Computed values

| Crystal | Functional | Isobaric heat capacity C$_{p}$ at 300 K (PBEsol) [J/(mol K)] |
|---|---|---|
| L12 NbIr$_{3}$ | PBEsol, quasi-harmonic to first order, at constant pressure | 97.2 |